| compound | method | remark | mass density of the insulator [g/cm³] | optical dielectric constant of the insulator |
|---|---|---|---|---|
| GaN covered by a-Si0.7Ti0.3O1.22N0.52 | r²SCAN | a learned potential made the glass | 2.628 | 3.185 |
| amorphous Hf0.7Sc0.3O1.85 on 4H-SiC | r²SCAN | a learned potential made the glass | 7.627 | 4.119 |
| amorphous Ba0.6Si0.4O1.4 on 4H-SiC | r²SCAN | a learned potential made the glass | 4.40 | 2.86 |
| 4H-SiC covered by a-Mg0.7Al0.3O1.15 | r²SCAN | a learned potential made the glass | 2.891 | 2.761 |
| GaN covered by a-Zr0.7Ta0.3O2.15 | r²SCAN | a learned potential made the glass | 5.855 | 4.236 |
| 4H-SiC covered by a-Ta0.7Y0.3O2.2 | r²SCAN | a learned potential made the glass | 6.645 | 3.810 |
| monolayer WSe2 covered by a-HfMgO3 | r²SCAN | a learned potential made the glass; this method failed its lab check | 6.857 | 3.622 |
| amorphous Y0.9In0.1O1.5 on 4H-SiC | r²SCAN | a learned potential made the glass | 5.09 | 3.79 |